First-principles data

We ran r2SCAN+rVV10 on TlAcS2 [P4/mmm] and found that its net magnetization is 0.00 μ_B/atom.
When substitutional cadmium on the sodium site in Rb2NaAsF6 [Fm-3m] (substitution level 1/4) is calculated with r2SCAN+rVV10 (remark: doubtful), the total spin magnetic moment of the cell is 0.407 μ_B and the max. atomic spin moment m_s is 0.064 μ_B.
When Ti2VMo [Fm-3m] is calculated with r2SCAN, the imaginary part of the dielectric constant due to interband transitions at 3 eV is 22 and the imaginary part of the dielectric constant due to interband transitions at 5 eV is 9.7.
We ran r2SCAN+rVV10 on AuBi2As [R-3m] and found that its 5d-projected electron count per Au site in the occupied bands is 9.6, its centre of gravity of the occupied Au 5d states with respect to the Fermi energy is -4.82 eV, its 6s-projected electron count per Bi site in the occupied bands is 1.9, its centre of gravity of the occupied Bi 6s states with respect to the Fermi energy is -10.98 eV, its 6p-projected electron count per Bi site in the occupied bands is 3.0 and its centre of gravity of the occupied Bi 6p states with respect to the Fermi energy is -3.39 eV.
When MgRh2Ga(110) surface [P4/mmm] is calculated with r2SCAN, the work function is 4.41 eV.
We ran r2SCAN+rVV10 with HSE06 band edges on P-4m2 AlInP2(112) [zincblende (110)] on I-42d CuBSe2(101) and found that its VBM of AlInP2 relative to CuBSe2 is -0.49 eV and its CBM of AlInP2 relative to CuBSe2 is -0.65 eV.
We ran r2SCAN on AgCu2PSe4 [I-42m] and found that its net magnetization is 0.00 μ_B/atom.
When recoil-free γ-ray resonance absorption by ruthenium-99 in GdRuB2 [Pnma] is calculated with r2SCAN, the Ru Mössbauer isomer shift with respect to ruthenium metal is -0.21 mm/s, the Mössbauer quadrupole coupling of ruthenium is 0.64 mm/s, the principal component of the electric field gradient at the ruthenium site is 8.22 ×10²¹ V/m² and the EFG asymmetry (Ru) is 0.60.